TlSbO2 [#57] by PBEsol => magnetic moment 0.00 μB per formula unit
BiSbO4(OH)2 [#1] by r²SCAN+D4 => magnetic moment 0.00 μB per formula unit
CuNi2O4 [#12] by r²SCANh => magnetic moment 1.00 μB per formula unit
CsCd2MnI8 [P-1] by r²SCAN+U+rVV10 => magnetic moment 4.00 μB per formula unit
LaRu3RhAs12 [#148] by r²SCAN => magnetic moment 0.00 μB per formula unit
AgInSi2O6 [#15] by r²SCAN => magnetic moment 0.00 μB per formula unit
KLaTe2 [#166] by r²SCAN+rVV10 => magnetic moment 0.00 μB per formula unit
Magnéli phase V5O9 [P-1] by r²SCAN => magnetic moment 7.0 μB per formula unit
Cs2PrF5 [#62] by r²SCAN+rVV10 (remark: 4f moments left out) => magnetic moment 0.00 μB per formula unit
Fe3Rh4In [#47] by r²SCAN (remark: another spin order may be lower) => magnetic moment 13.28 μB per formula unit
VAlB4 [Cmcm] by r²SCAN => magnetic moment 0.00 μB per formula unit
Pd3Pt5P [Cmcm] by PBEsol => magnetic moment 0.00 μB per formula unit